{"compound": "SrBi2O4", "space_group": "C2/m", "method": "G₀W₀@r²SCAN, before the exciton", "computed band gap by G0W0, before the exciton [eV]": 4.21}
{"compound": "LiNbO3-type magnesium metastannate", "method": "G₀W₀@r²SCAN, before the exciton", "computed band gap by G0W0, before the exciton [eV]": 4.87}
{"compound": "aluminum vanadate", "space_group": "#152", "method": "G₀W₀@r²SCAN, before the exciton", "computed band gap by G0W0, before the exciton [eV]": 6.49}